Simulation summary

At the a fit to the RPA's screening (on r2SCAN's bands) level, monoclinic aluminum niobate (C2/m, #12) shows a screening parameter of 1.40 Å⁻¹.

At the a fit to the RPA's screening (on r2SCAN's bands) level, rock-salt CaTe (Fm-3m) shows a screening parameter of 1.18 Å⁻¹.

According to a fit to the RPA's screening (on r2SCAN's bands), Zn2HfTiN4 (Pc) has a screening parameter of 1.40 Å⁻¹.

According to a fit to the RPA's screening (on r2SCAN's bands), CaO9Sr2Ti3 (P4/mmm, #123) has a screening parameter of 1.42 Å⁻¹.

According to a fit to the RPA's screening (on r2SCAN's bands), HgMgSe2 (Pmn2_1, #31) has a screening parameter of 1.14 Å⁻¹.

According to a fit to the RPA's screening (on r2SCAN's bands), Be2Ge2As3P (C2) has a screening parameter of 1.24 Å⁻¹.

According to a fit to the RPA's screening (on r2SCAN's bands), gallium monoxide (GaO) (Imm2, #44) has a screening parameter of 1.26 Å⁻¹.

According to a fit to the RPA's screening (on r2SCAN's bands), brownmillerite-type In2O5Sr2 has a screening parameter of 1.35 Å⁻¹.